Calculated properties

* Fe2BaN2 in Ibam: r²SCAN magnetic moment per formula unit 0.00 μB